First-principles data

Calculations on NbTa$_5$N$_3$ in Cm with DFT (r2SCAN) yield a volume of the unit cell (18 atoms) of 240.4 Å³. With DFT (r2SCAN), we obtain for CrIr3 in Pm-3m a volume of the unit cell of 55.41 Å³ and a number of formula units Z of 1. With DFT (r2SCAN), we obtain for La3Pt4Ge4 in Immm a volume of the unit cell of 475.2 Å³, a number of atoms in the cell of 22 and a volume per atom of 21.60 Å³. With Stillinger-Weber (force field), we obtain for Cd₅SSe₃Te in P1 a volume of the unit cell (10 atoms) of 282.5 Å³. Calculations on OsMn$_3$H in P6$_3$/mmc with DFT (r2SCAN) yield a volume of the unit cell of 113.6 Å³ and a number of formula units Z of 2. With DFT (r2SCAN), we obtain for antifluorite Li2Se in Fm-3m a volume of the unit cell (Z = 4) of 214.9 Å³. Calculations on Bi$_4$In in C2/m with r²SCAN+rVV10 yield a volume of the unit cell of 672.2 Å³ and a number of atoms in the cell of 20. Calculations on alpha-Sn in Fd-3m with SCAN yield a volume of the unit cell (8 atoms) of 282.0 Å³. Calculations on SmKO$_2$ in R-3m with r²SCAN+rVV10 yield a volume of the unit cell (hexagonal axes) of 202.1 Å³, a number of formula units Z of 3 and a volume per atom of 16.84 Å³. With PET-OMat-S+D3(BJ) (machine-learned potential), we obtain for ZrF$_4$ in Ccce a volume of the unit cell (Z = 4) of 252.2 Å³. With vdW-DF3-opt2, we obtain for orthorhombic PbCsBr$_3$ a volume of the unit cell (Z = 4) of 738.0 Å³. With DFT (PBE), we obtain for HfCa$_2$GeO$_6$ in Fm-3m a volume of the unit cell (40 atoms) of 492.0 Å³.